r²SCAN+rVV10 gives MgMoN2(10-10)/AlInN2(100) [wurtzite (11-20)] a work per unit area to separate the interface into two free surfaces of 1.57 J m-2, a minimum distance across the interface d_min of 1.90 angstrom and an interface dipole (ID) of -0.42 eV.

r²SCAN+rVV10 predicts that WSe2(0001)/HfS2(0001) has a work per unit area to separate the interface into two free surfaces of 0.303 J m-2, a minimum distance across the interface d_min of 3.49 angstrom and an interface dipole (ID) of -0.216 eV.

r²SCAN+rVV10 predicts that Fd-3m ZnAl2O4(110) on Fd-3m Si(110) has a work per unit area to separate the interface into two free surfaces of 1.69 J m-2, a minimum distance across the interface d_min of 1.73 angstrom and an interface dipole (ID) of -0.883 eV.

r²SCAN+rVV10 gives Ni2Si(001)/SrCaSn(100) (remark: this method failed a lab check: work of separation) a work per unit area to separate the interface into two free surfaces of 1.77 J m-2.

r²SCAN+rVV10 gives LiZnN(110)/SrN6(011) a work per unit area to separate the interface into two free surfaces of 0.54 J m-2, a minimum distance across the interface d_min of 2.02 angstrom and an interface dipole (ID) of -0.19 eV.

r²SCAN+rVV10 gives YAg(100)/CaSO4(010) (remark: this method failed a lab check: work of separation) a work per unit area to separate the interface into two free surfaces of 0.70 J m-2.

r²SCAN+rVV10 gives P63/mmc Tm(0001) on P63mc AlN(10-10), fit 3 (remark: this method failed a lab check: work of separation) a work per unit area to separate the interface into two free surfaces of 2.76 J m-2.

r²SCAN+rVV10 gives Ir(110)/SrNb2O6(010) (remark: this method failed a lab check: work of separation) a work per unit area to separate the interface into two free surfaces of 1.71 J m-2.

r²SCAN+rVV10 predicts that BP(110)/RbIO3(11-20), fit 2 has a work per unit area to separate the interface into two free surfaces of 1.43 J m-2, a minimum distance across the interface d_min of 1.28 angstrom and an interface dipole (ID) of 0.867 eV.

r²SCAN+rVV10 gives I41/amd HfSiO4(100) on Imma Zn2SnO4(001) [spinel (100)] a work per unit area to separate the interface into two free surfaces of 1.47 J m-2, a minimum distance across the interface d_min of 2.04 angstrom and an interface dipole (ID) of 0.77 eV.

r²SCAN+rVV10 gives a stack of two TaFe2Te3 monolayers (remark: this method failed a lab check: work of separation) an energy per unit area required to separate the layers of 0.338 J m-2.

r²SCAN+rVV10 predicts that Pd(001) on HfO2(001) (baddeleyite structure) (remark: this method failed a lab check: a work of adhesion's change between two substrates) has a reversible work per unit area to separate the interface into two free surfaces of 1.48 J m-2, a metal–substrate work of adhesion Wa (not exceeding 2σ_metal) of 1.48 J m-2 and a contact angle of 107 degrees.

r²SCAN+rVV10 predicts that CuGaSe2(110)/AlGaAs2(112) [zincblende (110)], fit 2 has a reversible work per unit area to separate the interface into two free surfaces of 1.44 J m-2, a closest atomic contact across the interface of 2.34 angstrom and an interfacial dipole step Δ_dip of 0.06 eV.

r²SCAN+rVV10 gives Ag3Sn(100)/Ga(001) a work per unit area to separate the interface into two free surfaces of 1.26 J m-2, a minimum distance across the interface d_min of 2.56 angstrom and a contact potential difference V_CPD of 0.37 eV.

r²SCAN+rVV10 gives Cr2AlC(0001)/ZrGe2(021) a work per unit area to separate the interface into two free surfaces of 3.86 J m-2, a minimum distance across the interface d_min of 2.32 angstrom and a contact potential difference V_CPD of -0.0497 eV.

r²SCAN+rVV10 gives Fe2B(101)/BaTe2(112) (remark: this method failed a lab check: work of separation) a work per unit area to separate the interface into two free surfaces of 1.44 J m-2.

r²SCAN+rVV10 gives Pn-3m Cu2O(111) on I41/amd YVO4(110) a work per unit area to separate the interface into two free surfaces of 1.36 J m-2, a minimum distance across the interface d_min of 1.85 angstrom and an interface dipole (ID) of -0.0128 eV.

r²SCAN+rVV10 gives Pm-3m Sc3InN(100) on Pca21 PtGeSe(010) (remark: this method failed a lab check: work of separation) a work per unit area to separate the interface into two free surfaces of 2.52 J m-2.

r²SCAN+rVV10 gives NiAl(110)/KNdS2(10-14) (remark: this method failed a lab check: work of separation) a work per unit area to separate the interface into two free surfaces of 0.954 J m-2.

r²SCAN+rVV10 gives Pm-3m NbO(100) on R-3m TlSbTe2(10-11) (remark: this method failed a lab check: work of separation) a work per unit area to separate the interface into two free surfaces of 2.22 J m-2.

r²SCAN+rVV10 gives ThTe(110)/CaSO4(001) (remark: this method failed a lab check: work of separation) a work per unit area to separate the interface into two free surfaces of 0.470 J m-2.

r²SCAN+rVV10 predicts that Rh(100)/GaSb(100) (remark: this method failed a lab check: work of separation) has a work per unit area to separate the interface into two free surfaces of 3.70 J m-2.

r²SCAN+rVV10 gives P-3m1 PtSe2(0001) on C2/m Pt3Si(11-1) a work per unit area to separate the interface into two free surfaces of 1.21 J m-2, a minimum distance across the interface d_min of 2.41 angstrom and a contact potential difference V_CPD of -0.440 eV.

r²SCAN+rVV10 gives R-3m LiPb(11-20) on Im-3m W(110), fit 2 a work per unit area to separate the interface into two free surfaces of 2.52 J m-2, a minimum distance across the interface d_min of 2.89 angstrom and a contact potential difference V_CPD of -1.10 eV.